DFT results

Calculations on RaIr2As2 in I4/mmm with r²SCAN yield an energy above hull of 0.0 meV/atom, a cohesive energy of 4.98 eV/atom, a states at Fermi level of 0.53 per eV per atom, an unenhanced Sommerfeld coefficient of 6.20 mJ/(mol K²), a density of 11.33 g/cm³ and a formation energy with spin-orbit coupling of -0.671 eV/atom.

Calculations on AuAg3F12 in P-1, No. 2 with r²SCAN yield an energy above hull of 0.0 meV/atom, a cohesive energy of 2.60 eV/atom, a states at Fermi level of 0.07 per eV per atom, an unenhanced Sommerfeld coefficient of 2.7 mJ/(mol K²), a density of 5.39 g/cm³ and a formation energy with spin-orbit coupling of -1.212 eV/atom.

With r²SCAN, we obtain for Ni6FeMn in P4/mmm, No. 123 an energy above hull of 0.0 meV/atom, a cohesive energy of 4.65 eV/atom, a states at Fermi level of 0.43 per eV per atom, an unenhanced Sommerfeld coefficient of 8.00 mJ/(mol K²) and a density of 8.73 g/cm³.

With r²SCAN, we obtain for RhMo2B2 in Immm, No. 71 an energy above hull of 32 meV/atom, a cohesive energy of 6.25 eV/atom, a states at Fermi level of 0.40 per eV per atom, an unenhanced Sommerfeld coefficient of 4.65 mJ/(mol K²) and a density of 9.46 g/cm³.

Calculations on RhMg6 in Cmcm, No. 63 with r²SCAN yield an energy above hull of 38 meV/atom, a cohesive energy of 2.44 eV/atom, a states at Fermi level of 0.43 per eV per atom, an unenhanced Sommerfeld coefficient of 7.07 mJ/(mol K²) and a density of 2.91 g/cm³.

Calculations on CrAl2S4 in Fd-3m, No. 227 with r²SCAN yield an energy above hull of 76 meV/atom, a cohesive energy of 4.29 eV/atom, a states at Fermi level of 0.44 per eV per atom, an unenhanced Sommerfeld coefficient of 7.28 mJ/(mol K²) and a density of 3.03 g/cm³. Measurements on CrAl2S4 (Fd-3m) find a density of 3.19 g/cm³ (spinel, X-ray density).

Calculations on InNi2Nd2 in P4/mbm, No. 127 with r²SCAN yield an energy above hull of 25 meV/atom, a states at Fermi level of 0.64 per eV per atom, an unenhanced Sommerfeld coefficient of 7.55 mJ/(mol K²) and a density of 8.04 g/cm³.

Calculations on PtCaBa2O6 in Fm-3m, No. 225 with r²SCAN yield an energy above hull of 0.0 meV/atom, a cohesive energy of 5.07 eV/atom, a states at Fermi level of 0.31 per eV per atom, an unenhanced Sommerfeld coefficient of 7.2 mJ/(mol K²), a density of 6.86 g/cm³ and a formation energy with spin-orbit coupling of -2.203 eV/atom.

Calculations on CaPd2Al3 in P6/mmm with r²SCAN yield an energy above hull of 49 meV/atom, a cohesive energy of 4.27 eV/atom, a states at Fermi level of 0.51 per eV per atom, an unenhanced Sommerfeld coefficient of 7.20 mJ/(mol K²) and a density of 5.16 g/cm³.

Calculations on MnGdB4 in Pbam, No. 55 with r²SCAN yield an energy above hull of 0.0 meV/atom, a cohesive energy of 5.95 eV/atom, a states at Fermi level of 0.21 per eV per atom, an unenhanced Sommerfeld coefficient of 2.94 mJ/(mol K²) and a density of 7.18 g/cm³.

With r²SCAN, we obtain for YIrGa2 in Cmcm an energy above hull of 18 meV/atom, a cohesive energy of 5.06 eV/atom, a states at Fermi level of 0.60 per eV per atom, an unenhanced Sommerfeld coefficient of 5.64 mJ/(mol K²), a density of 9.56 g/cm³ and a formation energy with spin-orbit coupling of -0.831 eV/atom.

With r²SCAN, we obtain for Ca3Pt4Ge4 in Immm an energy above hull of 79 meV/atom, a cohesive energy of 4.88 eV/atom, a states at Fermi level of 0.42 per eV per atom, an unenhanced Sommerfeld coefficient of 11.0 mJ/(mol K²), a density of 9.56 g/cm³ and a formation energy with spin-orbit coupling of -0.819 eV/atom.

With r²SCAN, we obtain for Co5Pt in Cmmm an energy above hull of 37 meV/atom, a cohesive energy of 4.93 eV/atom, a states at Fermi level of 0.68 per eV per atom, an unenhanced Sommerfeld coefficient of 9.60 mJ/(mol K²), a density of 11.54 g/cm³ and a formation energy with spin-orbit coupling of -0.040 eV/atom.

With r2SCAN+rVV10, we obtain for Bi5Sn2Ba4 in P2/m, No. 10 an energy above hull of 38 meV/atom, a cohesive energy of 3.41 eV/atom, a states at Fermi level of 0.46 per eV per atom, an unenhanced Sommerfeld coefficient of 11.9 mJ/(mol K²), a density of 7.37 g/cm³ and a formation energy with spin-orbit coupling of -0.831 eV/atom.

Calculations on AlGaFe6 in Cmmm, No. 65 with r²SCAN yield an energy above hull of 7 meV/atom, a cohesive energy of 4.45 eV/atom, a states at Fermi level of 0.40 per eV per atom, an unenhanced Sommerfeld coefficient of 7.52 mJ/(mol K²) and a density of 7.42 g/cm³.

With r²SCAN, we obtain for Sn12SrBa3 in Pmm2, No. 25 an energy above hull of 42 meV/atom, a cohesive energy of 3.40 eV/atom, a states at Fermi level of 0.38 per eV per atom, an unenhanced Sommerfeld coefficient of 14.2 mJ/(mol K²), a density of 6.23 g/cm³ and a formation energy with spin-orbit coupling of -0.464 eV/atom.

With r²SCAN, we obtain for Ga4Cu3IrLa2 in P-4m2, No. 115 an energy above hull of 35 meV/atom, a cohesive energy of 4.35 eV/atom, a states at Fermi level of 0.56 per eV per atom, an unenhanced Sommerfeld coefficient of 13.3 mJ/(mol K²), a density of 8.47 g/cm³ and a formation energy with spin-orbit coupling of -0.545 eV/atom.

Calculations on Bi3SnY4 in Pm-3m, No. 221 with r2SCAN+rVV10 yield an energy above hull of 58 meV/atom, a cohesive energy of 4.58 eV/atom, a states at Fermi level of 0.28 per eV per atom, an unenhanced Sommerfeld coefficient of 5.28 mJ/(mol K²), a density of 7.42 g/cm³ and a formation energy with spin-orbit coupling of -1.015 eV/atom.

With r²SCAN, we obtain for InTiZr6 in P4/mmm, No. 123 an energy above hull of 49 meV/atom, a cohesive energy of 5.25 eV/atom, a states at Fermi level of 1.15 per eV per atom, an unenhanced Sommerfeld coefficient of 21.60 mJ/(mol K²) and a density of 6.63 g/cm³.

With r²SCAN, we obtain for SnPd2BaSb in P21/m, No. 11 an energy above hull of 0.0 meV/atom, a cohesive energy of 4.04 eV/atom, a states at Fermi level of 0.51 per eV per atom, an unenhanced Sommerfeld coefficient of 5.95 mJ/(mol K²), a density of 8.05 g/cm³ and a formation energy with spin-orbit coupling of -0.827 eV/atom.

With r²SCAN, we obtain for Rh2V in Pnma, No. 62 an energy above hull of 8 meV/atom, a cohesive energy of 5.61 eV/atom, a states at Fermi level of 0.80 per eV per atom, an unenhanced Sommerfeld coefficient of 5.61 mJ/(mol K²) and a density of 10.44 g/cm³.

With r²SCAN, we obtain for Sr2Au4Ga3Al in P-4m2 an energy above hull of 4 meV/atom, a cohesive energy of 3.59 eV/atom, a states at Fermi level of 0.41 per eV per atom, an unenhanced Sommerfeld coefficient of 9.6 mJ/(mol K²), a density of 9.34 g/cm³ and a formation energy with spin-orbit coupling of -0.675 eV/atom.

With r²SCAN, we obtain for InZn11Pd in C2/m, No. 12 an energy above hull of 78 meV/atom, a cohesive energy of 1.80 eV/atom, a states at Fermi level of 0.29 per eV per atom, an unenhanced Sommerfeld coefficient of 8.8 mJ/(mol K²) and a density of 7.75 g/cm³.

With r²SCAN, we obtain for Ir4RhY2Ge3 in P-4m2, No. 115 an energy above hull of 81 meV/atom, a cohesive energy of 6.14 eV/atom, a states at Fermi level of 0.43 per eV per atom, an unenhanced Sommerfeld coefficient of 10.2 mJ/(mol K²), a density of 11.89 g/cm³ and a formation energy with spin-orbit coupling of -0.744 eV/atom.